DFT results

[PBE+U] trigonal ZnCoOS (space group P3m1, no. 156) (remark: another spin order may be lower): magnetic moment = 3.00 μB/formula unit
[DFT-r2SCAN] orthorhombic PtNi (space group Pmma, no. 51): net magnetic moment = 1.4 μB per formula unit
[DFT-r2SCAN] rhombohedral Ti5La5KO18 (space group R3, no. 146): magnetic moment = 0.00 μB per formula unit
[r²SCAN+U] La2ScTiO6 (space group P21/c): total spin moment per formula unit = 1.0 μB
[DFT-r2SCAN] cubic RhLiK2F6 (space group Fm-3m, no. 225): net magnetic moment = 0.00 μB per formula unit
[DFT-r2SCAN] monoclinic SnCoLi2O4 (space group P2/m, no. 10) (remark: other calculations of this phase find no net moment): net moment per formula unit = 3.00 μB
[PBE+D3(BJ)] tetragonal Fe2Sr3O5Br2 (space group I4/mmm, no. 139) (remark: other calculations of this phase find no net moment): total magnetic moment per formula unit = 7.75 μB
[DFT-PBE] orthorhombic VNb3O8 (space group Cmmm, no. 65) (remark: other calculations of this phase find no net moment): magnetic moment = 3.33 μB per formula unit
[DFT-r2SCAN] rhombohedral WTi4Sc3N8 (space group R-3m, no. 166): magnetic moment per formula unit = 0.00 μB
[HSEsol] LaInSe2 (space group Amm2): net moment per formula unit = 0.00 μB
[DFT (LDA)] MoIr3Co2 (space group C2/m) (remark: another spin order may be lower): net moment = 1.41 μB/formula unit
[PBEsol+SOC] Y3Co2Zn (space group P4/mmm) (remark: another spin order may be lower): magnetic moment = 0.61 μB per formula unit
[DFT-r2SCAN] Lu6RhBi2 (space group P-62m): magnetic moment = 2.94 μB per formula unit
[r²SCAN+rVV10] orthorhombic SnHgCu2Te4 (space group Pna2_1, no. 33): total magnetic moment = 0.00 μB per formula unit
[PBE+D3(BJ)] hexagonal ReV2WS8 (space group P-6m2, no. 187) (remark: doubtful; another spin order may be lower): total spin moment = 1.46 μB per formula unit
[r²SCAN+rVV10] monoclinic Sn2Mg6NaK2RbO12 (space group C2/m, no. 12): net moment per formula unit = 0.00 μB
[r²SCAN+U] monoclinic TaCoCa2O6 (space group P2_1/m, no. 11): total spin moment = 0.00 μB/formula unit
[r²SCAN+U] monoclinic GaFeCa2O5F (space group Cc, no. 9) (remark: the magnetic order is undecided): net magnetic moment = 0.00 μB/formula unit
[r²SCAN+rVV10] Mg2IrGa (space group P63/mmc): total magnetic moment per formula unit = 0.00 μB
[DFT-r2SCAN] rhombohedral PdSr4Se3 (space group R-3m, no. 166): magnetic moment = 0.00 μB/formula unit
[DFT-HSE06] cubic Fe2GdH6 (space group F-43m, no. 216): magnetic moment = 4.00 μB per formula unit
[DFT-PBEsol] MnPd5Co6 (space group Cmmm) (remark: another spin order may be lower): net moment = 15.54 μB/formula unit
[DFT-r2SCAN] tetragonal Mn2K2RbF7 (space group I4/mmm, no. 139): total spin moment = 0.00 μB per formula unit
[DFT-r2SCAN] rhombohedral Cu3K2CsAs2 (space group R-3m, no. 166): total spin moment per formula unit = 0.00 μB
[DFT-r2SCAN] Tl3SeF (space group P21/m): net moment = 0.00 μB/formula unit
[LAK] α-Fe2O3 (space group R-3c) (remark: in its own antiferromagnetic order): net moment per formula unit = 0.00 μB
[DFT-PBEsol] tetragonal MoCoCaSrO6 (space group P4_2/m, no. 84) (remark: another spin order may be lower): total magnetic moment per formula unit = 3.00 μB
[PBE+U] KNiVF6 (space group Imma): magnetic moment = 0.00 μB/formula unit
[r²SCAN+D4] GeWO4 (space group P2/c): total magnetic moment = 0.00 μB/formula unit
[revPBE] BaDy2CuO5 (space group Pnma) (remark: in its own antiferromagnetic order; 4f moments left out): magnetic moment per formula unit = 0.00 μB
[B1WC] tetragonal MnCs2F5 (space group P4/mmm, no. 123) (remark: not the ground state): net magnetic moment = 4.0 μB per formula unit
[r²SCAN+U] monoclinic cerium(III) vanadium(III) oxide (space group P2_1/c, no. 14): magnetic moment = 1.0 μB/formula unit